Fe3Co4Al [P4/mmm] by DFT (r2SCAN) -> imaginary part of the interband dielectric function at 0.5 eV 42, imaginary part of the interband dielectric function at 0.75 eV 15, imaginary part of the interband dielectric function at 1 eV 12, imaginary part of the interband dielectric function at 1.25 eV 20, imaginary part of the interband dielectric function at 1.5 eV 23, imaginary part of the interband dielectric function at 2 eV 25
TiMoB [No. 63] by DFT (r2SCAN) -> imaginary part of the interband dielectric function at 0.5 eV 31, imaginary part of the interband dielectric function at 0.75 eV 32, imaginary part of the interband dielectric function at 1 eV 27, imaginary part of the interband dielectric function at 1.25 eV 31, imaginary part of the interband dielectric function at 1.5 eV 31, imaginary part of the interband dielectric function at 2 eV 26
YFePd6 [No. 123] by DFT (r2SCAN) -> imaginary part of the interband dielectric function at 3 eV 21, imaginary part of the interband dielectric function at 5 eV 7.1
FeRhIr2 [No. 123] by DFT (r2SCAN) -> imaginary part of the interband dielectric function at 3 eV 20, imaginary part of the interband dielectric function at 5 eV 6.1
Sc4SbTeSe2 [No. 10] by DFT (r2SCAN) -> imaginary part of the interband dielectric function at 3 eV 8.6, imaginary part of the interband dielectric function at 5 eV 7.6
RhCuZnGa [Pmmm] by DFT (r2SCAN) -> imaginary part of the interband dielectric function at 0.5 eV 52, imaginary part of the interband dielectric function at 0.75 eV 32, imaginary part of the interband dielectric function at 1 eV 21, imaginary part of the interband dielectric function at 1.25 eV 14, imaginary part of the interband dielectric function at 1.5 eV 9.9, imaginary part of the interband dielectric function at 2 eV 7.0
Sc6IrSb2 [No. 189] by DFT (r2SCAN) -> imaginary part of the interband dielectric function at 0.5 eV 45, imaginary part of the interband dielectric function at 0.75 eV 32, imaginary part of the interband dielectric function at 1 eV 26, imaginary part of the interband dielectric function at 1.25 eV 27, imaginary part of the interband dielectric function at 1.5 eV 22, imaginary part of the interband dielectric function at 2 eV 11
BaLa2Cu6 [P6/mmm] by DFT (r2SCAN) -> imaginary part of the interband dielectric function at 0.5 eV 55, imaginary part of the interband dielectric function at 0.75 eV 39, imaginary part of the interband dielectric function at 1 eV 37, imaginary part of the interband dielectric function at 1.25 eV 33, imaginary part of the interband dielectric function at 1.5 eV 19, imaginary part of the interband dielectric function at 2 eV 8.3
MgZr6Zn [No. 200] by DFT (r2SCAN) -> imaginary part of the interband dielectric function at 0.5 eV 110, imaginary part of the interband dielectric function at 0.75 eV 68, imaginary part of the interband dielectric function at 1 eV 51, imaginary part of the interband dielectric function at 1.25 eV 53, imaginary part of the interband dielectric function at 1.5 eV 28, imaginary part of the interband dielectric function at 2 eV 19
CaNiAs2 [P4/nmm] by DFT (r2SCAN) -> imaginary part of the interband dielectric function at 0.5 eV 100, imaginary part of the interband dielectric function at 0.75 eV 46, imaginary part of the interband dielectric function at 1 eV 18, imaginary part of the interband dielectric function at 1.25 eV 8.8, imaginary part of the interband dielectric function at 1.5 eV 8.8, imaginary part of the interband dielectric function at 2 eV 7.8
Mg5ZnIn8 [No. 82] by DFT (r2SCAN) -> imaginary part of the interband dielectric function at 3 eV 6.4, imaginary part of the interband dielectric function at 5 eV 1.3
Ba2AuBi5 [No. 107] by r2SCAN+rVV10 -> imaginary part of the interband dielectric function at 3 eV 8.1, imaginary part of the interband dielectric function at 5 eV 5.6
YAu8Zn4 [No. 139] by DFT (r2SCAN) -> imaginary part of the interband dielectric function at 0.5 eV 89, imaginary part of the interband dielectric function at 0.75 eV 69, imaginary part of the interband dielectric function at 1 eV 50, imaginary part of the interband dielectric function at 1.25 eV 39, imaginary part of the interband dielectric function at 1.5 eV 28, imaginary part of the interband dielectric function at 2 eV 12
Ti6ZnIn [No. 123] by DFT (r2SCAN) -> imaginary part of the interband dielectric function at 3 eV 14, imaginary part of the interband dielectric function at 5 eV 7.0
Y4AlSe2S [No. 10] by DFT (r2SCAN) -> imaginary part of the interband dielectric function at 3 eV 6.2, imaginary part of the interband dielectric function at 5 eV 5.7
CaCuZnGe2 [No. 119] by DFT (r2SCAN) -> imaginary part of the interband dielectric function at 0.5 eV 8.1, imaginary part of the interband dielectric function at 0.75 eV 8.9, imaginary part of the interband dielectric function at 1 eV 9.7, imaginary part of the interband dielectric function at 1.25 eV 10, imaginary part of the interband dielectric function at 1.5 eV 21, imaginary part of the interband dielectric function at 2 eV 16
CsPaPt2Sb2 [No. 164] by r2SCAN+rVV10 -> imaginary part of the interband dielectric function at 0.5 eV 3.4, imaginary part of the interband dielectric function at 0.75 eV 7.5, imaginary part of the interband dielectric function at 1 eV 17, imaginary part of the interband dielectric function at 1.25 eV 19, imaginary part of the interband dielectric function at 1.5 eV 12, imaginary part of the interband dielectric function at 2 eV 12
Hf2RhPt5 [No. 55] by DFT (r2SCAN) -> imaginary part of the interband dielectric function at 3 eV 30, imaginary part of the interband dielectric function at 5 eV 11
Mg5Pd6Zn [No. 71] by DFT (r2SCAN) -> imaginary part of the interband dielectric function at 3 eV 6.0, imaginary part of the interband dielectric function at 5 eV 4.4
rhombohedral As by r2SCAN+rVV10 -> imaginary part of the interband dielectric function at 0.5 eV 34, imaginary part of the interband dielectric function at 0.75 eV 32, imaginary part of the interband dielectric function at 1 eV 28, imaginary part of the interband dielectric function at 1.25 eV 25, imaginary part of the interband dielectric function at 1.5 eV 25, imaginary part of the interband dielectric function at 2 eV 23
CuAuSn3 [No. 2] by DFT (r2SCAN) -> imaginary part of the interband dielectric function at 3 eV 9.9, imaginary part of the interband dielectric function at 5 eV 4.2
MgRh6Ge4 [No. 187] by DFT (r2SCAN) -> imaginary part of the interband dielectric function at 0.5 eV 43, imaginary part of the interband dielectric function at 0.75 eV 33, imaginary part of the interband dielectric function at 1 eV 30, imaginary part of the interband dielectric function at 1.25 eV 31, imaginary part of the interband dielectric function at 1.5 eV 28, imaginary part of the interband dielectric function at 2 eV 17
Sr2Au4Zn3Sn [No. 115] by DFT (r2SCAN) -> imaginary part of the interband dielectric function at 3 eV 4.8, imaginary part of the interband dielectric function at 5 eV 5.1
LiPdCd2 [No. 225] by DFT (r2SCAN) -> imaginary part of the interband dielectric function at 0.5 eV 18, imaginary part of the interband dielectric function at 0.75 eV 20, imaginary part of the interband dielectric function at 1 eV 23, imaginary part of the interband dielectric function at 1.25 eV 10, imaginary part of the interband dielectric function at 1.5 eV 6.0, imaginary part of the interband dielectric function at 2 eV 2.3
Mg5AgGa2 [No. 55] by DFT (r2SCAN) -> imaginary part of the interband dielectric function at 3 eV 7.8, imaginary part of the interband dielectric function at 5 eV 1.6
Ca3PtN [Pnma] by DFT (r2SCAN) -> imaginary part of the interband dielectric function at 0.5 eV 22, imaginary part of the interband dielectric function at 0.75 eV 13, imaginary part of the interband dielectric function at 1 eV 5.9, imaginary part of the interband dielectric function at 1.25 eV 4.0, imaginary part of the interband dielectric function at 1.5 eV 4.5, imaginary part of the interband dielectric function at 2 eV 5.6
Sc4Ni2Ir [No. 166] by DFT (r2SCAN) -> imaginary part of the interband dielectric function at 0.5 eV 51, imaginary part of the interband dielectric function at 0.75 eV 55, imaginary part of the interband dielectric function at 1 eV 37, imaginary part of the interband dielectric function at 1.25 eV 24, imaginary part of the interband dielectric function at 1.5 eV 18, imaginary part of the interband dielectric function at 2 eV 12
Hf2NiPdCu2Al2 [No. 115] by DFT (r2SCAN) -> imaginary part of the interband dielectric function at 0.5 eV 14, imaginary part of the interband dielectric function at 0.75 eV 33, imaginary part of the interband dielectric function at 1 eV 39, imaginary part of the interband dielectric function at 1.25 eV 31, imaginary part of the interband dielectric function at 1.5 eV 24, imaginary part of the interband dielectric function at 2 eV 13
MoRh6Pt [No. 123] by DFT (r2SCAN) -> imaginary part of the interband dielectric function at 3 eV 22, imaginary part of the interband dielectric function at 5 eV 5.3
hexagonal PtPb by DFT (r2SCAN) -> imaginary part of the interband dielectric function at 3 eV 10, imaginary part of the interband dielectric function at 5 eV 6.8
PdAu6Al2 [No. 12] by DFT (r2SCAN) -> imaginary part of the interband dielectric function at 3 eV 9.1, imaginary part of the interband dielectric function at 5 eV 5.4
YNb2Ru5B2 [No. 65] by DFT (r2SCAN) -> imaginary part of the interband dielectric function at 0.5 eV 26, imaginary part of the interband dielectric function at 0.75 eV 16, imaginary part of the interband dielectric function at 1 eV 18, imaginary part of the interband dielectric function at 1.25 eV 25, imaginary part of the interband dielectric function at 1.5 eV 25, imaginary part of the interband dielectric function at 2 eV 30